DFT results

A slab cut parallel to the (100) plane of RhPdAs (thickness: approx. 8 Å, indexing: ordered cell, substitution: Co for outermost Rh) was studied in PBEsol+DMFT, where its linear specific heat coefficient γ equals 6.468 mJ/(mol K²).